Simulation summary

Calculations on the (001) surface of SnS (Cmcm) (ending in half a plane of SnS over SnS) with r²SCAN+rVV10 yield a tensile surface stress averaged over directions of 0.1 N/m.

With rVV10, we obtain for VMoSSe3 (No. 156) (fixed TaMoSSe3 cell) a lowest optical phonon at the zone centre (negative if imaginary) of 20.41 cm⁻¹.